{"compound": "Cr1 Mo1 Si4", "space_group": "C2/m", "method": "DFT-r2SCAN", "interband part of Im ε(ω) at a photon energy of 0.5 eV": 4.4, "interband part of Im ε(ω) at a photon energy of 0.75 eV": 5.3, "interband part of Im ε(ω) at a photon energy of 1 eV": 7.2, "interband part of Im ε(ω) at a photon energy of 1.25 eV": 7.3, "interband part of Im ε(ω) at a photon energy of 1.5 eV": 7.6, "interband part of Im ε(ω) at a photon energy of 2 eV": 9.2}